dilute alloy of Cl in Ru by r²SCAN => sensitivity of stacking-fault energy to solute concentration -52.967 mJ/m² per at.%, pure-metal stacking-fault energy 702.062 mJ/m², solute-induced volume change ΔV per solute atom 3.781 Å^3